Computed values

Pr₃Si₂O₈Cl [C2/c, monoclinic] by r2SCAN (remark: 4f levels left out) => ∂E_g/∂p 41.0 meV/GPa, calculated band gap volume deformation potential -4.58 eV, calculated logarithmic volume derivative of the minimum direct bandgap -4.58 eV, bulk modulus B 112 GPa
C₃₂H₂₈Co₃N₆O₁₀ [P1̄, triclinic] by HSE06 => calculated bandgap energy 2.98 eV
Ni₂GaGe (nickel gallium germanide) [P2₁, monoclinic] by r2SCAN+rVV10 => magnetization M 0.00 μB per atom
Rb₂InCuCl₆ (rubidium indium copper chloride) [Fm3̄m, cubic] by r2SCAN => V/N 25.7 Å³ per atom
Ca₄Si₂O₇F₂ [P2₁/c, monoclinic], S-on-F substitution (S_F), site 4e at 0.43 0.51 0.6 by HSE06 (remark: further charges may be stable) => trap level E_t − E_v (3+/2+) 0.41 eV, trap depth E_c − E_t (3+/2+) 6.04 eV, trap level E_t − E_v (2+/+) 1.46 eV, trap depth E_c − E_t (2+/+) 4.99 eV, trap level E_t − E_v (+/-) 2.27 eV, trap depth E_c − E_t (+/-) 4.18 eV
SrMnGeO5 [C2/m] by r2SCAN+U => formation energy from the elements -2.33 eV atom⁻¹
ScHfIr2 [P4/mmm] by r2SCAN => 11 component of the elastic stiffness tensor in Voigt notation 295 GPa, 12 component of the elastic stiffness tensor in Voigt notation 108 GPa, 13 component of the elastic stiffness tensor in Voigt notation 146 GPa, 33 component of the elastic stiffness tensor in Voigt notation 281 GPa, 44 component of the elastic stiffness tensor in Voigt notation 82.7 GPa, 66 component of the elastic stiffness tensor in Voigt notation 72.5 GPa
Zr-Co-Rh-Cu compound Zr₈Co₂RhCu [C222, orthorhombic] by r2SCAN => Zr-4d N(E_F) per eV per Zr atom 1.06, Co-3d N(E_F) per eV per Co atom 0.71, Rh-4d N(E_F) per eV per Rh atom 0.29, Cu-3d N(E_F) per eV per Cu atom 0.11
CeCu2Zn3 [P6/mmm], (11-21) surface by r2SCAN => γ_surf 1.34 J m⁻²
Pb₅Ti₅O₁₄ (lead titanium oxide) [P1, triclinic] by r2SCAN+U => bulk modulus K 59 GPa
Pt₂SeS₃ [C2/m, monoclinic] by r2SCAN+rVV10 => F_vib(50 K) 42 meV atom⁻¹, F_vib(100 K) 40 meV atom⁻¹, F_vib(200 K) 26 meV atom⁻¹, F_vib(298 K) 2 meV atom⁻¹, F_vib(600 K) -110 meV atom⁻¹, F_vib(1000 K) -319 meV atom⁻¹
tetragonal BaTiO₃(100)/Si(100) heterostructure by r2SCAN+rVV10 (remark: this method missed its lab check) => band offset CBM(film) − CBM(substrate) 0.03 eV
Cs₂Ni(O₂)₂ [Immm, orthorhombic] by r2SCAN+U => V/N 23.4 Å³ per atom
InSbS₄(101) surface [Imma, orthorhombic], outermost layer half a plane of Sb, subsurface 3 S, from the bulk band edges by HSE06 => CBM depth below vacuum 5.36 eV
Ca-La-Au compound CaLaAu [I4mm, tetragonal] by r2SCAN => cohesive energy of the solid 3.70 eV atom⁻¹, ρ_calc 6.70 g/cc, formation energy with SOC -0.563 eV atom⁻¹
Dy₂GeI₂ [P3̄m1, trigonal] by r2SCAN+rVV10 shifted to the HSE06 gap => n_o(589 nm) 2.49, index of refraction for c-polarized light (589 nm) 3.26
beta-Ge₃N₄ [P6₃/m, hexagonal] by PBE => V/N 12.7 Å³ per atom
Ca-Pt-Zn compound CaPtZn₃ [Cmcm, orthorhombic], (110) face, 5.1 Å film by HSE06 (remark: doubtful: it includes the strain energy of another functional's geometry) => γ_surf 0.90 J m⁻²
Cu2VO5 [Pnnm] by r2SCAN => electron effective mass m* 3.90 m_e
CaZrO₃ (calcium zirconium oxide) [Pnma, orthorhombic] by r2SCAN + spin-orbit coupling => r²SCAN bandgap including SOC 4.13 eV
La-Ni-Cu-Al compound LaNiCuAl₂ [P4/nmm, tetragonal], (100) face, 4.2 Å film by rMS-RPBEl (remark: doubtful: it includes the strain energy of another functional's geometry) => γ_surf 1.23 J m⁻²
Li₈PuO₆ (lithium plutonium oxide) [R3̄, rhombohedral], at 300 K by r2SCAN => phonon thermal conductivity along the a axis 3.5 W/mK, lattice thermal conductivity along the b axis 3.5 W/mK, phonon thermal conductivity parallel to c 3.5 W/mK
Rb₃Ag₃MgCl₈ (rubidium silver magnesium chloride) [R3̄m, rhombohedral] by r2SCAN+rVV10 => energy above hull (E_hull) 69 meV atom⁻¹, cohesive energy of the solid 3.21 eV atom⁻¹, ρ_calc 3.58 g/cc
Ti5Sn3O [P63/mcm] by r2SCAN => shear modulus 69.6 GPa, E 177 GPa, Poisson's ratio (μ) 0.27, ρ_calc 6.78 g/cc, bulk modulus B 129 GPa, Ranganathan–Ostoja-Starzewski anisotropy index 0.05